Computed values

PBEsol+DMFT predicts that cobalt gallium germanide (Co₂GaGe) [#225] (uniaxially strained by +0.75% along [111]) has a largest lasting moment of a d shell in the paramagnet of 0.348 μB, a largest instantaneous moment of a d shell of 1.372 μB and a mass enhancement of the quasiparticles of 1.649.

r2SCAN+rVV10 gives CsTmSiS₄ [#19] a rms displacement at 298 K (Cs, a) of 0.211 Å, a rms displacement at 298 K (Cs, b) of 0.139 Å, a rms displacement at 298 K (Cs, c) of 0.124 Å, a rms displacement at 298 K (Tm, a) of 0.096 Å, a rms displacement at 298 K (Tm, b) of 0.100 Å and a rms displacement at 298 K (Tm, c) of 0.109 Å.

PBEsol gives mercury magnesium sulfide (Hg₄MgS₅) [#160] a bulk modulus of 59 GPa.

r²SCAN predicts that Na₃Y(BO₃)₂ [#14] has a field gradient Vzz (Y) of 2.06 ×10²¹ V/m² and a field gradient's asymmetry (Y) of 0.81.

phonons alone in r2SCAN, at 300 K gives ScTi5N4 [C2/m] a mean free path of electrons at 300 K in r2SCAN, with any correction for spin-orbit coupling of 4.8 nm and a phonon-limited resistivity at 300 K in r2SCAN, with any correction for spin-orbit coupling of 39.90 μΩ cm.

r²SCAN gives intermetallic Ca₂AlSn₂ [#12] a unscreened plasma energy of free electrons of 2.24 eV, a least unscreened plasma energy over polarisations of 1.95 eV, a lowest plasmon of 12.65 eV, a sunlight absorbed by an opaque piece of 49 %, a daylight through a 10 nm film of 22 % and a width of hyperbolic range of 0.00 eV.

r²SCAN gives Na₂YKI₅Br [#1] a mean electron effective mass of 2.40 m_e.

r²SCAN predicts that indium gallium oxide (In₂Ga₄O₉) [#165] (at 600 kelvin) has a lattice thermal conductivity (a) of 3.4 W/(m K), a lattice thermal conductivity (b) of 3.4 W/(m K) and a lattice thermal conductivity (c) of 4.3 W/(m K).

BEEF-vdW gives potassium telluride (K₂Te) [#225] a lattice constant a of 8.306 Å. Measurements on it find a = 8.15 Å (fluorite, X-ray diffraction).

r²SCAN gives Si2N2O [Cmc21] a longest distance from Si to its first shell of neighbours of 1.729 Å.

r2SCAN with HSE06 band edges gives Fe vacancy in FeGa3 [P42/mnm] (remark: further charges may be stable) a transition level above valence band (-1/-2) of 0.81 eV and a transition level below conduction band (-1/-2) of 0.16 eV.

r²SCAN gives indium gallium sulfide (InGaS₃) [#9] (remark: the crystal is unstable) an energy given off on taking up O2 of 4.44 eV per molecule.